Within r2SCAN with spin–orbit coupling, holes in InAgCaF6 [P4_2nm] (remark: The holes are so heavy that they may hop rather than move in bands, which the calculation assumes) is found to have a maximum PF/τ at 300 K of 21 ×10¹⁰ W/(m K² s), a maximum PF/τ at 600 K of 18 ×10¹⁰ W/(m K² s) and a maximum PF/τ at 900 K of 14 ×10¹⁰ W/(m K² s). Within r2SCAN with spin–orbit coupling, holes in SnY4Te4 [C2/m] (remark: The undoped crystal's own electrons and holes change the coefficient by 10 μV/K or more up to 10²⁰ per cm³ at 300 K, up to 10²⁰ at 600 K and up to 10²⁰ at 900 K, and the second set's often at heavier doping and lower temperature too. Those values, of which some even have their sign reversed, hang on the overlap, and on giving electrons and holes the same relaxation time. r2SCAN can close a real gap. HSE06 gives these bands no gap) is found to have a maximum PF/τ at 300 K of 1.9 ×10¹⁰ W/(m K² s), a maximum PF/τ at 600 K of 5.2 ×10¹⁰ W/(m K² s) and a maximum PF/τ at 900 K of 8.4 ×10¹⁰ W/(m K² s). Within r2SCAN with spin–orbit coupling, holes in PtK2As2 [Cmcm] (remark: The undoped crystal's own electrons and holes change the coefficient by 10 μV/K or more up to 10¹⁸ per cm³ at 300 K, up to 10²⁰ at 600 K and up to 10²⁰ at 900 K, and the second set's often at heavier doping and lower temperature too. Those values hang on the gap, and on giving electrons and holes the same relaxation time. r2SCAN usually makes a gap too narrow. HSE06 gives these bands a gap of 0.86 eV) is found to have a maximum PF/τ at 300 K of 31 ×10¹⁰ W/(m K² s), a maximum PF/τ at 600 K of 45 ×10¹⁰ W/(m K² s) and a maximum PF/τ at 900 K of 45 ×10¹⁰ W/(m K² s). Within HSE06 with spin–orbit coupling, holes in Sn2O3 (ditin trioxide) [C2/m] is found to have a maximum PF/τ at 300 K of 19 ×10¹⁰ W/(m K² s), a maximum PF/τ at 600 K of 38 ×10¹⁰ W/(m K² s) and a maximum PF/τ at 900 K of 51 ×10¹⁰ W/(m K² s). Within r2SCAN with spin–orbit coupling, electrons in Sr3Li4Si2N6 [C2/m] is found to have a maximum PF/τ at 300 K of 7.0 ×10¹⁰ W/(m K² s), a maximum PF/τ at 600 K of 17 ×10¹⁰ W/(m K² s) and a maximum PF/τ at 900 K of 30 ×10¹⁰ W/(m K² s). Within r2SCAN with spin–orbit coupling, holes in CuYCaSe2S [Cmcm] is found to have a maximum PF/τ at 300 K of 7.0 ×10¹⁰ W/(m K² s), a maximum PF/τ at 600 K of 22 ×10¹⁰ W/(m K² s) and a maximum PF/τ at 900 K of 37 ×10¹⁰ W/(m K² s). Holes in MgZn2Se3 [Cc] was studied in HSE06 with spin–orbit coupling, where its maximum PF/τ at 300 K equals 7.6 ×10¹⁰ W/(m K² s), its maximum PF/τ at 600 K equals 26 ×10¹⁰ W/(m K² s) and its maximum PF/τ at 900 K equals 47 ×10¹⁰ W/(m K² s). Holes in CdAg2SiTe4 [I-42m] was studied in HSE06 with spin–orbit coupling, where its peak τ-scaled power factor σS²/τ at 300 K under the constraint abs(S) ≥ 100 μV K⁻¹ equals 5.1 ×10¹⁰ W/(m K² s) and its peak τ-scaled power factor σS²/τ at 600 K under the constraint abs(S) ≥ 100 μV K⁻¹ equals 23 ×10¹⁰ W/(m K² s).